Simulation summary

Within r2SCAN, tetragonal Sr2ZrGeO6 (P4/mbm, no. 127) is found to have a unit cell volume of 249.2 Å³ and a number of formula units Z of 2.

Within r2SCAN+U, trigonal ZnMnS2 (P3m1, no. 156) is found to have a volume of the conventional unit cell (Z = 1) of 83.64 Å³ and a volume per atom of 20.91 Å³.